ZrMoGe4 in Cmmm | DFT-r2SCAN | volume of the conventional unit cell 198.5 Å³ | number of atoms in the cell 12